{"compound": "Ca6As2PI3", "space_group": "No. 12", "method": "PET-OMAD-S (machine-learned potential)", "conventional cell volume [Å³]": 704.8, "number of formula units Z": 2}
{"compound": "cubic Laves phase LaAl2", "method": "r2SCAN meta-GGA", "conventional cell volume (Z = 8) [Å³]": 537.6}
{"compound": "MgAgAs-type LuAuSn", "method": "PET-MAD-S 1.6 (machine-learned potential)", "conventional cell volume [Å³]": 285.0, "number of atoms in the cell": 12}
{"compound": "GaAlP2", "space_group": "Cm", "method": "GFN1-xTB (tight binding)", "conventional cell volume (24 atoms) [Å³]": 526.0, "volume per atom [Å³]": 21.92}
{"compound": "Cs2SnCl2Br2", "space_group": "No. 139", "method": "mBEEF", "conventional cell volume (Z = 2) [Å³]": 575.4}
{"compound": "lithiated spinel LiNiO2", "method": "GGA-PBE", "conventional cell volume [Å³]": 548.5, "number of formula units Z": 16}
{"compound": "Hg2TiSe2S2", "space_group": "No. 42", "method": "r2SCAN meta-GGA", "conventional cell volume (Z = 4) [Å³]": 767.7, "volume per atom [Å³]": 27.42}
{"compound": "LiAgS", "space_group": "No. 70", "method": "r2SCAN+rVV10", "conventional cell volume (48 atoms) [Å³]": 830.9}